First-principles data

* Sn2Rh3Ca [P6mm, #183]: r²SCAN shear modulus 61.9 GPa, Young's modulus 158 GPa, Poisson ratio 0.28, density 8.14 g/cm³, hydrostatic bulk modulus 116 GPa, universal anisotropy index 0.10
* Ru5TaZr2Si2 [P4/mbm, #127]: r²SCAN shear modulus 107 GPa, Young's modulus 278 GPa, Poisson ratio 0.30, density 9.96 g/cm³, hydrostatic bulk modulus 235 GPa, universal anisotropy index 0.64
* Ga4AuNi5 [P4/mmm, #123]: r²SCAN shear modulus 47.2 GPa, Young's modulus 130 GPa, Poisson ratio 0.38, density 10.4 g/cm³, hydrostatic bulk modulus 178 GPa, universal anisotropy index 5.2
* Ni9Sb2As [P4/mmm]: r²SCAN shear modulus 64.2 GPa, Young's modulus 173 GPa, Poisson ratio 0.35, density 9.66 g/cm³, hydrostatic bulk modulus 186 GPa, universal anisotropy index 0.07
* CoFe6Si [P4/mmm, #123]: r²SCAN shear modulus 87.9 GPa, Young's modulus 227 GPa, Poisson ratio 0.29, density 7.68 g/cm³, hydrostatic bulk modulus 182 GPa, universal anisotropy index 1.2
* mu-phase Ni7Ta6: r²SCAN+rVV10 shear modulus 116 GPa, Young's modulus 298 GPa
* vanadium difluoride [Pa-3, #205]: r²SCAN shear modulus 49 GPa, Young's modulus 129 GPa
* Cu2La2O5 [P-1, #2]: r²SCAN shear modulus 61.8 GPa, Young's modulus 162 GPa, Poisson ratio 0.31, density 6.93 g/cm³, hydrostatic bulk modulus 143 GPa, universal anisotropy index 0.21
* Sn5Se7 [C2/m]: PBEsol shear modulus 17 GPa, Young's modulus 46 GPa
* FeZnGeO4 [P4_122, #91]: r²SCAN+U shear modulus 74.1 GPa, Young's modulus 196 GPa, Poisson ratio 0.32, density 5.80 g/cm³, hydrostatic bulk modulus 180 GPa, universal anisotropy index 0.51
* Bi3PbSc4 [Pm-3m, #221]: r²SCAN+rVV10 shear modulus 30 GPa, Young's modulus 77 GPa
* Ga4CuNi [I4/mcm, #140]: r²SCAN shear modulus 29.5 GPa, Young's modulus 81.2 GPa, Poisson ratio 0.38, density 7.62 g/cm³, hydrostatic bulk modulus 109 GPa, universal anisotropy index 0.33
* orthorhombic cadmium diphosphide: r²SCAN+rVV10 shear modulus 30 GPa, Young's modulus 77 GPa
* CoSi4 [I4/mmm]: r²SCAN shear modulus 100 GPa, Young's modulus 247 GPa, Poisson ratio 0.23, density 4.08 g/cm³, hydrostatic bulk modulus 153 GPa, universal anisotropy index 0.25
* Ir5WTi4 [P4/mmm, #123]: r²SCAN shear modulus 102 GPa, Young's modulus 272 GPa, Poisson ratio 0.33, density 14.9 g/cm³, hydrostatic bulk modulus 266 GPa, universal anisotropy index 0.44
* L21 SnZrCo2: r²SCAN shear modulus 87 GPa, Young's modulus 222 GPa
* Pd3Re [C2/m, #12]: r²SCAN+rVV10 shear modulus 97 GPa, Young's modulus 255 GPa
* VO2F·H2O [P1, #1]: r²SCAN+D4 shear modulus 16 GPa, Young's modulus 41 GPa
* Al5PdY3 [P-62m, #189]: r²SCAN shear modulus 65.0 GPa, Young's modulus 157 GPa, Poisson ratio 0.21, density 4.55 g/cm³, hydrostatic bulk modulus 88.8 GPa, universal anisotropy index 0.29
* Zr3C2S [P6_3/mmc, #194]: r²SCAN shear modulus 131 GPa, Young's modulus 319 GPa, Poisson ratio 0.22, density 6.19 g/cm³, hydrostatic bulk modulus 187 GPa, universal anisotropy index 0.02
* SnGaF7 [P2_1, #4]: r²SCAN+rVV10 shear modulus 48 GPa, Young's modulus 102 GPa
* Zr4Si3Sb5 [P-4m2, #115]: r²SCAN shear modulus 77.7 GPa, Young's modulus 187 GPa, Poisson ratio 0.21, density 6.87 g/cm³, hydrostatic bulk modulus 106 GPa, universal anisotropy index 0.13
* Cu3GeS4 [I-42m, #121]: r²SCAN shear modulus 34 GPa, Young's modulus 90 GPa
* Zn2AsI [Pna2_1, #33]: r²SCAN+rVV10 shear modulus 19 GPa, Young's modulus 49 GPa